- trigonal NaBiNi2O6 (space group P312, no. 149): r2SCAN+U total magnetic moment 0.00 μB per formula unit
- cubic Ca3Ni4Ga4 (space group I-43m, no. 217): DFT-r2SCAN total spin moment 0.00 μB/formula unit